Computed values

- SrNbF6 [No. 225], -3.6% strain along [110], no Poisson relaxation: GGA-PBEsol reflectance at 589 nm 3.015 %, refractive index at 589 nm 1.420, extinction coefficient at 589 nm 0.004, refractive index at 193 nm 1.951, extinction coefficient at 193 nm 0.023
- C49 ZrSi2, uniaxial strain ε = +2.25% along [100]: LDA reflectance at 589 nm 54.95 %, refractive index at 589 nm 4.360, extinction coefficient at 589 nm 3.159, refractive index at 193 nm 1.475, extinction coefficient at 193 nm 2.987; vs expt.: unstrained ZrSi2 (Cmcm): refractive index = 3.544